First-principles data

Q: What does r²SCAN+rVV10 give for RbAsSe2 [P-1]?
A: The E_f is -0.69 eV per atom.

Task: estimate the PBE result for Gd3Zn11 [Immm].
Answer: E_f -0.34 eV per atom

Q: What does HSEsol give for RaCd2As2 [I4/mmm]?
A: The E_f is -0.67 eV per atom.

Q: What does r2SCAN give for Fr4BaU3O12 [Im-3]?
A: The E_f is -2.92 eV per atom.